{"formula": "AlTlO2", "sg": "I-42d, tetragonal", "xc": "r2SCAN", "conventional cell volume [Å³]": 242.6, "number of atoms in the cell": 16}
{"formula": "Al2Sc2InYN6", "sg": "C2, monoclinic", "xc": "MACE-MPA-0+D3(BJ) (machine-learned potential)", "conventional cell volume [Å³]": 265.1, "number of formula units Z": 2, "volume per atom [Å³]": 11.05}